Calculations on La2PtAl [R3m] with MACE-MPA-0 (machine-learned potential) yield a conventional cell volume (hexagonal axes, Z = 3) of 304.1 Å³ and a volume per atom of 25.34 Å³.
With PET-OMAD-S+D3(BJ) (machine-learned potential), we obtain for CNH6F [R3m] a unit cell volume (hexagonal axes) of 216.5 Å³ and a number of atoms in the cell of 27.
With MACE-MPA-0 (machine-learned potential), we obtain for Cd2ZnS2Se [Cmc21] a volume of the unit cell (24 atoms) of 607.9 Å³.
Calculations on KLiY2O4 [Cmcm] with DFT-r2SCAN yield a volume of the unit cell (32 atoms) of 452.8 Å³ and a volume per atom of 14.15 Å³.